compound & symmetry & functional & formation energy [eV/atom] \\
\hline
orthorhombic Ho$_{3}$In$_{5}$ & Cmcm, No. 63 & DFT (r2SCAN) & -0.59 \\
Cu2InGaSe4 & I-42m & DFT (r2SCAN) & -0.56 \\